Calculated properties

When PbNiO3 (R3c, no. 161) is calculated with r2SCAN+U, the cell volume (hexagonal axes, 30 atoms) is 355.2 Å³ and the volume per atom is 11.84 Å³.
We ran r2SCAN+rVV10 on CsCdBi (P4/nmm, no. 129) and found that its cell volume is 227.2 Å³ and its number of atoms in the cell is 6.
When Co5B2P (I4/mcm, no. 140) is calculated with PBEsol, the cell volume is 282.6 Å³ and the number of formula units Z is 4.
We ran r2SCAN on Mg2Ni4GaBi (P4/mmm, no. 123) and found that its cell volume (Z = 1) is 112.2 Å³.
When WTi3Si4 (Pmm2, no. 25) is calculated with PET-MAD-S 1.6 (machine-learned potential), the cell volume (8 atoms) is 116.9 Å³.
We ran MACE-MPA-0 (machine-learned potential) on Mn3FeCo10 (Pm, no. 6) and found that its cell volume is 151.6 Å³ and its number of formula units Z is 1.
We ran PBEsol on WRh3 (P63/mmc) and found that its cell volume (Z = 2) is 110.9 Å³.
When ZrVIr (Imma, no. 74) is calculated with r2SCAN, the cell volume is 196.9 Å³ and the number of atoms in the cell is 12.
When CaLuIr4B4 (F222) is calculated with r2SCAN, the cell volume is 578.4 Å³, the number of atoms in the cell is 40 and the volume per atom is 14.46 Å³.
When body-centered tetragonal In is calculated with WC, the cell volume (2 atoms) is 52.20 Å³.
We ran r2SCAN on C15 LaPt2 and found that its cell volume is 477.8 Å³ and its number of atoms in the cell is 24.
We ran r2SCAN on L12 Fe3Ga and found that its cell volume (4 atoms) is 48.28 Å³.
When Ba3Mg (Pm-3m, no. 221) is calculated with r2SCAN, the cell volume (Z = 1) is 204.2 Å³.
When AgBiOBr2 (P21/m) is calculated with PBEsol, the cell volume is 216.1 Å³ and the number of formula units Z is 2.
When Nb4MoWC2N4 (Cm, no. 8) is calculated with r2SCAN, the cell volume is 258.6 Å³ and the number of formula units Z is 2.
We ran PBEsol on Sn4SeTe3 (R-3m, no. 166) and found that its cell volume (hexagonal axes, 24 atoms) is 715.5 Å³ and its volume per atom is 29.81 Å³.